{"compound": "monoclinic Rb₄Hf₃S₁₄", "space_group": "C2/c, monoclinic", "method": "r²SCAN+rVV10", "distance to the convex hull [meV atom⁻¹]": 0.0, "crystal binding energy relative to isolated atoms [eV/atom]": 4.46, "theoretical density [g/cc]": 4.02, "SOC-corrected formation energy [eV/atom]": -1.293}